First-principles data

Compound & Space group & Method & Result \\
\hline
V3MoRh2 & Cmmm & r²SCAN & magnetisation μ0M 0.41 T; spin polarization at EF 77 % \\
Ca2AmSbO6 & Pc & r²SCAN & magnetisation μ0M 0.52 T \\
Y3Mn2Ru4 & P-1 & r²SCAN & magnetisation μ0M 0.15 T; spin polarization at EF -13 % \\
Ca2HfVO6 & P21/c & r2SCAN+U & magnetisation μ0M 0.099 T \\
TiCr5Ga2 & P-4m2 & r²SCAN & magnetisation μ0M 0.12 T; spin polarization at EF -39 % \\
CsFeInCl6 & C2 & r2SCAN+U+rVV10 & magnetisation μ0M 0.16 T \\
Ag7V16O40 & Cm & r2SCAN+U & magnetisation μ0M 0.11 T; spin polarization at EF 100 % \\
VFeNi14 & P4/mmm & r²SCAN & magnetisation μ0M 0.74 T; spin polarization at EF -69 % \\